Q: What does PBEsol give for Mo2WAl (P4/mmm)?
A: The elastic Debye temperature θ_D is 365.1 K.